Simulation summary

MACE-MPA-0 (machine-learned potential) gives TiTaSr2O6 (space group Fm-3m) a volume of the unit cell (40 atoms) of 515.2 Å³.
GGA-PBE gives Ti3ZrO8 (space group Cmmm) a volume of the unit cell of 270.0 Å³ and a number of atoms in the cell of 24.
GGA-PBEsol gives Ag2YMgSi2 (space group P-3m1) a volume of the unit cell of 109.1 Å³ and a number of atoms in the cell of 6.
SOGGA gives Zn2Hg2S3Te (space group R3m) a volume of the unit cell (hexagonal axes, 24 atoms) of 573.1 Å³.